compound, space group, system, theory, remark, result
Au2B2Se3S, "C2, no. 5", -, r²SCAN, -, "electrons per atom (filled shells, Au 5d) 9.7; band centre from the valence band top (filled shells, Au 5d) -3.50 eV; electrons per atom (filled shells, B 2p) 2.3; electrons per atom (filled shells, Se 4p) 4.3; band centre from the valence band top (filled shells, Se 4p) -4.04 eV; electrons per atom (filled shells, S 3p) 4.4"
Mn3OF5, "C2/m, no. 12", neutral manganese monovacancy (VMn), r²SCAN+U, -, change of the net moment by a vacancy 4.99 μB
UAsS, "P4/nmm, no. 129", -, r²SCAN, -, interband ε2 (3 eV) 8.1; interband ε2 (5 eV) 9.9
LiTb5Sn3, "P63/mcm, no. 193", -, r²SCAN, -, field gradient Vzz (Li) -0.05 ×10²¹ V/m²; field gradient's asymmetry (Li) 0.00; quadrupole coupling size (Li) 0.049 MHz; highest NQR line (Li) 0.025 MHz; field gradient Vzz (Sn) -3.76 ×10²¹ V/m²; field gradient's asymmetry (Sn) 0.11
ZrTi2Pd9, "P4/mmm, no. 123", -, r²SCAN, -, states at the Fermi level per eV per atom of its element (Zr 4d) 0.24; states at the Fermi level per eV per atom of its element (Ti 3d) 1.23; states at the Fermi level per eV per atom of its element (Pd 4d) 0.061
A15 vanadium-gallium, -, -, PBEsol, -, density of states within about 0.4 eV of the Fermi level 1.457 states/eV per atom; spin polarisation near the Fermi level -4.24 %; largest spin moment on one atom 0.155 μB
"amorphous Se-Sb (23 at.% Sb, balance Se)", -, -, r²SCAN+rVV10, a learned potential made the glass, density 4.88 g/cm³
SrGdCoO4, "I4mm, no. 107", -, r²SCAN+U, -, hole mass (in the ab plane) 3.3 m_e; hole mass (along c) 15 m_e
Na3CrV2Se6, "C2/m, no. 12", -, r²SCAN, -, magnetisation 0.33 T
Li8TaO6, "P-1, no. 2", -, r²SCAN, -, volume 8.6 Å³ per atom
Zn2Cd6S7Se, "P3m1, no. 156", -, LDA, doubtful: it includes the strain energy of another functional's geometry, formation energy -0.66 eV per atom
tripod kagome Gd3Mg2Sb3O14, -, -, r²SCAN shifted to the HSE06 gap, -, refractive index at 589 nm (across c) 1.94; refractive index at 589 nm (along c) 1.95
Sr2Ag3In2, Cmcm, -, r²SCAN, -, field gradient Vzz (In) -5.75 ×10²¹ V/m²; field gradient's asymmetry (In) 0.89; quadrupole coupling size (In) 107 MHz; highest NQR line (In) 16.7 MHz
RbAu3S2, "P-3m1, no. 164", -, r²SCAN+rVV10, -, elastic constant (C11) 30.7 GPa; elastic constant (C12) 18.9 GPa; elastic constant (C13) 15.0 GPa; elastic constant (C33) 23.8 GPa; elastic constant (C44) 10.9 GPa; elastic constant (C14) -2.3 GPa
MgMnW2O8, "P2, no. 3", superlattice with a 1 + 1 repeat, r²SCAN, not the ground state, largest spin moment on one atom 4.252 μB
Ta2PtSe4S2, "C2/m, no. 12", -, r²SCAN+rVV10, -, field gradient Vzz (Ta) 10.5 ×10²¹ V/m²; field gradient's asymmetry (Ta) 0.98; quadrupole coupling size (Ta) 804 MHz; highest NQR line (Ta) 155 MHz; field gradient Vzz (S) -1.82 ×10²¹ V/m²; field gradient's asymmetry (S) 0.76